First-principles data

Q: What does r2SCAN+U shifted to the HSE06 gap give for cubic Cs3FeF6 [#225]?
A: The direct absorption onset at α = 10 μm⁻¹ is 6.39 eV, the 589 nm absorption coefficient due to k-conserving transitions is 0.00 per μm and the η_max of an ideal 0.5 μm thick solar cell (direct transitions only) is 0.0 %.

Q: What does r2SCAN+rVV10 shifted to the HSE06 gap give for cubic Li3VS4 [#215]?
A: The direct absorption onset at α = 10 μm⁻¹ is 3.50 eV, the 589 nm absorption coefficient due to k-conserving transitions is 0.00 per μm and the η_max of an ideal 0.5 μm thick solar cell (direct transitions only) is 1.3 %.

Q: What does r2SCAN shifted to the HSE06 gap + SOC give for FrRbSb3 [Fmmm]?
A: The direct absorption onset at α = 10 μm⁻¹ is 1.07 eV and the η_max of an ideal 0.5 μm thick solar cell (direct transitions only) is 5.7 %.

Q: What does r2SCAN+rVV10 shifted to the HSE06 gap give for rock-salt BaS [#225]?
A: The direct absorption onset at α = 10 μm⁻¹ is 3.53 eV, the 589 nm absorption coefficient due to k-conserving transitions is 0.00 per μm and the η_max of an ideal 0.5 μm thick solar cell (direct transitions only) is 2.4 %.

Task: estimate the r2SCAN+U shifted to the HSE06 gap result for cubic Ni3B7O13Cl.
Answer: direct absorption onset at α = 10 μm⁻¹ 4.85 eV, 589 nm absorption coefficient due to k-conserving transitions 0.00 per μm and η_max of an ideal 0.5 μm thick solar cell (direct transitions only) 0.0 %

Task: estimate the r2SCAN+U+rVV10 shifted to the HSE06 gap result for cubic Cs2MnGeCl6 [#225].
Answer: direct absorption onset at α = 10 μm⁻¹ 4.19 eV, 589 nm absorption coefficient due to k-conserving transitions 0.00 per μm and η_max of an ideal 0.5 μm thick solar cell (direct transitions only) 0.5 %

Task: estimate the r2SCAN+rVV10 shifted to the HSE06 gap result for Cr2SeSCl2 [Pmm2].
Answer: direct absorption onset at α = 10 μm⁻¹ 1.63 eV, 589 nm absorption coefficient due to k-conserving transitions 20 per μm and η_max of an ideal 0.5 μm thick solar cell (direct transitions only) 29.7 %

Task: estimate the r2SCAN shifted to the HSE06 gap result for cubic Rb2HgCdF6 [#225].
Answer: direct absorption onset at α = 10 μm⁻¹ 5.95 eV, 589 nm absorption coefficient due to k-conserving transitions 0.00 per μm and η_max of an ideal 0.5 μm thick solar cell (direct transitions only) 0.0 %

Q: What does r2SCAN+rVV10 shifted to the HSE06 gap give for cubic Cs3SbS3 [#198]?
A: The direct absorption onset at α = 10 μm⁻¹ is 3.60 eV, the 589 nm absorption coefficient due to k-conserving transitions is 0.00 per μm and the η_max of an ideal 0.5 μm thick solar cell (direct transitions only) is 0.9 %.

Q: What does r2SCAN shifted to the HSE06 gap give for cubic Ba2ScPaO6 [#225]?
A: The direct absorption onset at α = 10 μm⁻¹ is 6.14 eV, the 589 nm absorption coefficient due to k-conserving transitions is 0.00 per μm and the η_max of an ideal 0.5 μm thick solar cell (direct transitions only) is 0.0 %.

Task: estimate the r2SCAN shifted to the HSE06 gap result for cubic Li3TlMg4F12 [#204].
Answer: direct absorption onset at α = 10 μm⁻¹ 6.95 eV, 589 nm absorption coefficient due to k-conserving transitions 0.00 per μm and η_max of an ideal 0.5 μm thick solar cell (direct transitions only) 0.0 %

Q: What does r2SCAN shifted to the HSE06 gap give for Sr2FeH6 [Fm-3m]?
A: The direct absorption onset at α = 10 μm⁻¹ is 5.24 eV, the 589 nm absorption coefficient due to k-conserving transitions is 0.00 per μm and the η_max of an ideal 0.5 μm thick solar cell (direct transitions only) is 0.0 %.